Calculated properties

Within CHGNet 0.3.0 (machine-learned potential), hexagonal aluminum diboride (space group P6/mmm, no. 191) is found to have a unit-cell volume (3 atoms) of 25.57 Å³.
monoclinic HfZr₂N₃ (space group P2/m, no. 10) was studied in WC, where its unit-cell volume (12 atoms) equals 141.2 Å³.
orthorhombic Na₅PS₄Br₂ (space group Amm2, no. 38) was studied in r2SCAN+rVV10, where its unit-cell volume (Z = 2) equals 589.7 Å³.
hexagonal CuAg₆Sb₂ (space group P-62m, no. 189) was studied in SG4, where its unit-cell volume equals 169.2 Å³, its number of formula units Z equals 1 and its volume per atom equals 18.80 Å³.